Task: estimate the DFT (r2SCAN) result for La2Ni4GaGe3 [P-4m2].
Answer: total magnetic moment 0.00 μB per formula unit

Q: What does DFT (r2SCAN) give for NaLiF2 [R-3m, No. 166]?
A: The total magnetic moment is 0.00 μB per formula unit.

Task: estimate the DFT (PBEsol) result for PtCo3B2 [Fmm2] (remark: another spin order may be lower).
Answer: total magnetic moment 2.81 μB per formula unit

Q: What does r2SCAN+U give for K2NpBr4Cl2 [C2/m, No. 12]?
A: The total magnetic moment is 3.00 μB per formula unit.

Task: estimate the DFT (PBEsol) result for Fe3Al4 [C2/m, No. 12] (remark: other calculations of this phase find no net moment).
Answer: total magnetic moment 4.75 μB per formula unit

Task: estimate the r2SCAN+D4 result for bismuth pentafluoride (BiF5) [Pmmn, No. 59].
Answer: total magnetic moment 0.00 μB per formula unit

Q: What does r2SCAN+U give for NaMnCrO4 [P4122, No. 91]?
A: The total magnetic moment is 6.00 μB per formula unit.

Task: estimate the DFT (LDA) result for Ba2NiOsO6 [Fm-3m].
Answer: total magnetic moment 3.40 μB per formula unit

Q: What does DFT (r2SCAN) give for Sc2Zr [Cmcm, No. 63]?
A: The total magnetic moment is 0.60 μB per formula unit.

Q: What does r2SCAN+U give for MgMn2(PO4)2 [Amm2, No. 38]?
A: The total magnetic moment is 0.00 μB per formula unit.

Task: estimate the HSE06+D3 result for Tl4AgBr4F [Immm, No. 71].
Answer: total magnetic moment 0.00 μB per formula unit

Task: estimate the DFT (r2SCAN) result for Gd2Co7-type Y2Ni7.
Answer: total magnetic moment 1.79 μB per formula unit

Q: What does DFT (r2SCAN) give for LiBa2Zr(PO4)3 [P63, No. 173]?
A: The total magnetic moment is 0.00 μB per formula unit.

Q: What does DFT (r2SCAN) give for Ni5Si [Cmmm]?
A: The total magnetic moment is 1.91 μB per formula unit.

Task: estimate the r2SCAN+rVV10 result for Sr2Au3Ga8 [I4/mmm, No. 139].
Answer: total magnetic moment 0.00 μB per formula unit

Task: estimate the r2SCAN+rVV10 result for Ca3LaAsTe2Se [R3m].
Answer: total magnetic moment 0.00 μB per formula unit